First-principles data

According to r²SCAN, IrSc6O12 in R-3 has a unit cell volume (hexagonal axes) of 644.1 Å³ and a number of formula units Z of 3.